Calculated properties

When RbNaPdF6 [P312] is calculated with r²SCAN, the unit cell volume is 163.1 Å³ and the number of formula units Z is 1.
When CuPt4Nb5 [P4/mmm, no. 123] is calculated with r²SCAN, the unit cell volume is 159.2 Å³, the number of formula units Z is 1 and the volume per atom is 15.92 Å³.
We ran r²SCAN on Pd2Mo [I4/mmm, no. 139] and found that its unit cell volume (Z = 2) is 90.52 Å³ and its volume per atom is 15.09 Å³.
We ran GGA-PBEsol on rock-salt sodium chloride [Fm-3m, no. 225] and found that its unit-cell volume (8 atoms) is 175.1 Å³.
When SiSn [Pnnm, no. 58] is calculated with r²SCAN, the unit-cell volume (8 atoms) is 215.9 Å³.
We ran r²SCAN on Tc9Ni [P21/m] and found that its cell volume V (Z = 2) is 276.0 Å³ and its volume per atom is 13.80 Å³.
We ran r2SCAN+rVV10 on RuRb2Br4F2 [I4/mmm, no. 139] and found that its unit cell volume is 503.3 Å³, its number of formula units Z is 2 and its volume per atom is 27.96 Å³.
We ran r²SCAN on Ru2Sr6LiO12 [C2/m, no. 12] and found that its unit cell volume is 571.2 Å³, its number of atoms in the cell is 42 and its volume per atom is 13.60 Å³.